Zr2TiSnS8 (space group C2/c) / GGA-PBE / unit-cell volume (48 atoms): 1117 Å³ / volume per atom: 23.27 Å³
CsNaBeF4 (space group P63) / SevenNet-0 (machine-learned potential) / unit-cell volume (14 atoms): 261.2 Å³ / volume per atom: 18.66 Å³
CsScH2As2O8 (space group P-1) / r²SCAN / unit-cell volume: 595.6 Å³ / number of atoms in the cell: 42
Hg2SeTe (space group I-42m) / r²SCAN / unit-cell volume: 1040 Å³ / number of atoms in the cell: 32 / volume per atom: 32.50 Å³
half-Heusler magnesium silver antimonide / WC / unit-cell volume: 278.6 Å³ / number of formula units Z: 4
Ca3Be3W2O12 (space group Ia-3d) / r²SCAN / unit-cell volume (Z = 8): 1678 Å³ / volume per atom: 10.49 Å³
Zn2Mo3O8 (space group P63mc) / r2SCAN+rVV10 / unit-cell volume (26 atoms): 282.9 Å³
Ga2Te5 (digallium pentatelluride) (space group Cmc21) / HSE06+D3 / unit-cell volume: 915.5 Å³ / number of formula units Z: 4 / volume per atom: 32.70 Å³
ZrNbCO (space group P4/mmm) / GGA-PBEsol / unit-cell volume (Z = 1): 45.69 Å³
TiH2 (space group P63mc) / GGA-PBE / unit-cell volume (Z = 2): 44.34 Å³
VNiPd (space group Pmmn) / PET-OMat-S (machine-learned potential) / unit-cell volume (12 atoms): 156.0 Å³
Ag2NiSn (space group Pmn21) / PET-OMat-S (machine-learned potential) / unit-cell volume: 136.0 Å³ / number of atoms in the cell: 8 / volume per atom: 17.00 Å³
ordered In0.75Ga0.25N (space group P-43m) / PET-OMAD-S (machine-learned potential) / unit-cell volume: 115.2 Å³ / number of atoms in the cell: 8
Hf2ZrS6 (space group P-3m1) / PBE+D3(BJ) / unit-cell volume: 194.4 Å³ / number of formula units Z: 1
Mo6Sn2O (space group Fm-3m) / HSE / unit-cell volume: 551.6 Å³ / number of atoms in the cell: 36
LaTaRh2Sb2 (space group Pmn21) / r²SCAN / unit-cell volume (Z = 2): 271.7 Å³